First-principles data

[HSE06] orthorhombic Ta3NbW2Cu2 (Pmm2, #25): unit cell volume = 128.0 Å³, number of formula units Z = 1, volume per atom = 16.00 Å³
[r2SCAN+U] monoclinic CaCrF5 (C2/c, #15): cell volume V = 395.6 Å³, number of atoms in the cell = 28